Calculated properties

[r2SCAN+rVV10] a-Ge₃₈Te₆₂ (remark: a learned potential made the glass): harmonic specific heat at 100 K = 0.185 J/(g K), harmonic specific heat at 150 K = 0.208 J/(g K), harmonic specific heat at 200 K = 0.219 J/(g K), harmonic specific heat at 250 K = 0.224 J/(g K), harmonic specific heat at 300 K = 0.227 J/(g K), harmonic specific heat at 400 K = 0.230 J/(g K)
[r²SCAN] L12 ScRh₃, (110) surface: surface energy per unit area = 2.23 J/m²
[r2SCAN+rVV10] K₆O₂BrCl (space group Cmmm): effective electron mass in the b direction = 0.41 m₀, electron effective mass along the a axis = 0.42 m₀, effective electron mass in the c direction = 0.42 m₀
[r²SCAN] VCr₂Ru₅ (space group Fmm2): Drude plasma energy ħΩ_p = 4.17 eV, √⟨v_F²⟩ = 3.15 ×10⁵ m/s, ρλ = 9.86 ×10⁻¹⁶ Ω m², smallest intraband plasma frequency = 3.63 eV, max. plasma freq. = 4.52 eV, product of resistivity and electron mean free path along the most favourable axis = 8.51 ×10⁻¹⁶ Ω m²
[GGA-PBEsol] Li₂SnGeTe₄ (space group Cm): crystallographic density D_x = 5.122 g cm⁻³, average nearest-neighbor distance = 2.679 angstrom, unit-cell parameter a = 8.485 angstrom, b = 10.37 angstrom, unit-cell parameter c = 6.680 angstrom, angle β between the conventional lattice vectors a and c = 127.9 °
[r²SCAN] Bi₂MoO₆ (space group Pbca): bulk modulus of elasticity = 51.9 GPa
[GGA-PBEsol] Ti₂FeIr₂CuGa₂ (space group P4̄m2), (001) in-plane biaxial strain of -1.5%, no out-of-plane cell relaxation: D(E) averaged from about 0.2 eV below to about 0.2 eV above E_F = 0.524 states/eV per atom, spin polarization around the Fermi energy = 23.96 %, highest spin moment of any atom = 0.519 μ_B, mean in-plane stress (negative in compression) = -5.893 GPa
[r²SCAN] HfMnGa2 (space group Pnma): magnetic moment = 0.26 μB/atom
[r²SCAN] Ni₆Zn₅Al (space group P2/m): bulk resistivity times mean free path along the axis where the product is largest = 14.6 ×10⁻¹⁶ Ω m²
[r2SCAN-L] Ti₄Ni₃Pt₃ (space group Amm2), (1,1) superlattice: D(E) averaged from about 0.4 eV below to about 0.4 eV above E_F = 0.717 states/eV per atom
[HSEsol] SrVO₂ (space group R3̄m), in the unit cell of CaVO₂: highest spin moment of any atom = 2.288 μ_B
[r2SCAN + spin-orbit coupling] orthorhombic lanthanum rhodium oxide, n-type carriers (remark: The undoped crystal's own electrons and holes change the coefficient by 10 μV/K or more up to 10¹⁸ per cm³ at 600 K and up to 10¹⁹ at 900 K, and the second set's often at heavier doping and lower temperature too. Those values hang on the gap, and on giving electrons and holes the same relaxation time. r2SCAN usually makes a gap too narrow. HSE06 gives these bands a gap of 2.12 eV): Seebeck coefficient α for a doping density of 1e+18/cm³ at 300 K = -711 uV/K, Seebeck coefficient α for a doping density of 1e+19/cm³ at 300 K = -513 uV/K, Seebeck coefficient α for a doping density of 1e+20/cm³ at 300 K = -319 uV/K, Seebeck coefficient α for a doping density of 1e+21/cm³ at 300 K = -152 uV/K